Simulation summary

Cs2FeCuH6 [P-3m1] by DFT (r2SCAN) → unit cell volume 158.0 Å³, number of formula units Z 1
CaH2 [Fm-3m] by DFT (PBEsol) → unit cell volume (12 atoms) 154.6 Å³
GaInSb₂Se₂ [#6] by r²SCAN+D3(BJ) → unit cell volume 188.1 Å³, number of formula units Z 1
SiC [#8] by GFN1-xTB (tight binding) (remark: doubtful: it relaxed to a cell whose proportions differ from the given one's by over 8%) → unit cell volume (Z = 6) 134.6 Å³
CuSi₂P₃ [#9] by DFT (r2SCAN) → unit cell volume 427.9 Å³, number of atoms in the cell 24, volume per atom 17.83 Å³
CoLiP₃O₉ [#4] by r²SCAN+U → unit cell volume 621.0 Å³, number of formula units Z 4, volume per atom 11.09 Å³
TiWNi2Si4 [P2/m] by DFT (r2SCAN) → unit cell volume 105.3 Å³, number of formula units Z 1, volume per atom 13.16 Å³
BeAlSiO₅H [#14] by rev-vdW-DF2 → unit cell volume (Z = 4) 316.8 Å³